Q: What does r2SCAN give for Bi<sub>3</sub>PtTa<sub>12</sub>O<sub>36</sub> [P1]?
A: The unit cell volume is 675.0 Å³, the number of formula units Z is 1 and the volume per atom is 12.98 Å³.